DFT results

Q: What does r2SCAN+rVV10 give for amorphous Hf44Zr38Y18 oxide (remark: a learned potential made the glass)?
A: The electronic dielectric constant is 4.46 and the static dielectric constant is 21.9.

Task: estimate the r2SCAN result for Ga4V2Hf [I4/mmm, No. 139].
Answer: elastic constant (C11) 248 GPa, elastic constant (C12) 113 GPa, elastic constant (C13) 53.6 GPa, elastic constant (C33) 236 GPa, elastic constant (C44) 86.1 GPa and elastic constant (C66) 145 GPa

Task: estimate the r2SCAN result for NbAgO4 [C2, No. 5].
Answer: density 5.13 g/cm³, energy above competing phases 40 meV/atom and cohesive energy 5.16 eV/atom

Task: estimate the r2SCAN with HSE06 band edges result for an oxygen atom occupying a fluorine lattice site in Hf2Na5F13 [C2/m, No. 12] (2d position, fractional coordinates 0, 0.5, 0.5, optimal growth conditions for forming this defect).
Answer: formation energy with Fermi level at valence band top (charge -1) 5.50 eV

Task: estimate the PET-MAD, on structures that it relaxed and DFT didn't result for an Al3Mn(112) slab [I4/mmm, No. 139] (remark: on (112), C next to Al and Mn, H to Mn).
Answer: energy of CH4's fragments side by side by a learned potential, which relaxed the structures 0.51 eV

Q: What does r2SCAN give for InIrGe [P4/nmm, No. 129]?
A: The states at the Fermi level per eV per atom of its element (Ir 5d) is 0.44, the states at the Fermi level per eV per atom of its element (In 5s) is 0.061, the states at the Fermi level per eV per atom of its element (In 5p) is 0.33, the states at the Fermi level per eV per atom of its element (Ge 4s) is 0.047 and the states at the Fermi level per eV per atom of its element (Ge 4p) is 0.34.

Task: estimate the r2SCAN result for SrRh2Si2 [Fddd].
Answer: reflectance (450 nm) 37 %, reflectance (550 nm) 39 %, reflectance (633 nm) 41 % and reflectance (650 nm) 44 %

Task: estimate the r2SCAN result for MgZn2O3 [Cc].
Answer: gap slope with pressure 17.8 meV/GPa, theoretical gap slope with log volume -2.51 eV, theoretical least direct gap slope with log volume -2.51 eV and hydrostatic bulk modulus 141 GPa

Task: estimate the HSE06+BSE result for Sr2BaO3 [P-3m1, No. 164].
Answer: refractive index at 589 nm with excitons 2.043

Q: What does r2SCAN give for Ga2Pd2MgLa [P-3m1, No. 164]?
A: The colour CIELAB (L*) is 80, the colour CIELAB (a*) is 2, the colour CIELAB (b*) is 11 and the colour CIELAB (C*) is 11.

Q: What does optB86b-vdW give for BaSrMgIn [F-43m] (remark: doubtful: it includes the strain energy of another functional's geometry)?
A: The energy of formation is -0.29 eV/atom.

Q: What does r2SCAN+SOC give for holes in Al4Y2Sr6O15 [C2, No. 5] (remark: The holes are so heavy that they may hop rather than move in bands, which the calculation assumes)?
A: The highest power factor over relaxation time (300 K) is 3.8 ×10¹⁰ W/(m K² s), the highest power factor over relaxation time (600 K) is 4.9 ×10¹⁰ W/(m K² s) and the highest power factor over relaxation time (900 K) is 5.2 ×10¹⁰ W/(m K² s).

Q: What does r2SCAN with HSE06 band edges give for crystalline Nb3Sc on amorphous ZrO2 with 2 O/nm² between them (remark: a learned potential made the glass; doubtful)?
A: The hole barrier is 4.223 eV.

Q: What does r2SCAN give for Zn2NiTi [I4/mmm, No. 139]?
A: The nearest neighbours (Ti–Ni) is 2.49 Å, the nearest neighbours (Ni–Zn) is 2.55 Å and the nearest neighbours (Zn–Zn) is 2.64 Å.

Task: estimate the r2SCAN with HSE06 band edges result for interstitial hydrogen in Sb2S3O12 [P21/c, No. 14] (in the growth environment that most promotes this defect) (remark: further charges may be stable).
Answer: formation energy with Fermi level at valence band top (charge +1) -2.02 eV and formation energy with Fermi level at valence band top (charge -1) 4.99 eV

Q: What does r2SCAN+SOC give for electrons in Ag4TeO5 [I4/m, No. 87] (remark: The undoped crystal's own electrons and holes change the coefficient by 10 μV/K or more up to 10¹⁹ per cm³ at 300 K, up to 10¹⁹ at 600 K and up to 10²⁰ at 900 K, and the second set's often at heavier doping and lower temperature too. Those values hang on the gap, and on giving electrons and holes the same relaxation time. r2SCAN usually makes a gap too narrow. HSE06 gives these bands a gap of 0.86 eV)?
A: The highest power factor over relaxation time (300 K) is 2.7 ×10¹⁰ W/(m K² s), the highest power factor over relaxation time (600 K) is 7.2 ×10¹⁰ W/(m K² s) and the highest power factor over relaxation time (900 K) is 14 ×10¹⁰ W/(m K² s).

Task: estimate the r2SCAN+rVV10 result for molybdenum diselenide (0001) [P63/mmc] on alumina (100) [C2/m].
Answer: work of separation 0.40 J/m², shortest distance across 3.20 Å and interface dipole -0.11 eV

Q: What does r2SCAN give for LiBiTi2O6 [R3]?
A: The mean electron mass is 3.10 m_e.

Task: estimate the r2SCAN result for LaBN2 [P-1, No. 2].
Answer: strongest infrared line 1105 cm-1, strongest infrared line's intensity 1415 km/mol, total infrared intensity 5877 km/mol and highest polar longitudinal frequency 1277 cm-1

Q: What does r2SCAN give for V5CdTl4O15Cl [P4, No. 75]?
A: The electronic permittivity is 4.14, the ionic permittivity is 15.4, the refractive index is 2.04, the birefringence is 0.120, the reflectance below the gap is 0.116 and the electronic polarisability is 55.9 Å³ per formula unit.

Task: estimate the r2SCAN result for In2PtBa [Cmcm, No. 63].
Answer: plasma energy 3.8 eV, root mean square Fermi speed 0.61 ×10⁶ m/s, coupling weighted logarithmic mean phonon energy 8.4 meV, coupling weighted root mean square phonon energy 10 meV, lambda times mean square phonon energy 37 meV² and phonon energy below which half of lambda lies 8.7 meV

Task: estimate the r2SCAN+rVV10 with HSE06 band edges result for R-3m RbLuSe2(11-20) on P21/c ZrO2(110).
Answer: valence offset (film less substrate) 2.61 eV and conduction offset (film less substrate) 0.0584 eV

Q: What does r2SCAN+U give for V3AlO9 [C2/c, No. 15]?
A: The net moment is 0.00 μB/atom.

Task: estimate the PBEsol+DMFT at 600 K with a fixed double counting, paramagnetic result for Pd3Ni2Ba [P6/mmm, No. 191] (double counting: fixed, kelvin: 600).
Answer: paramagnet's gap by DMFT 0.0 eV, paramagnet's largest lasting local moment along one axis by DMFT 0.90 μB and largest instantaneous local moment along one axis by DMFT 1.05 μB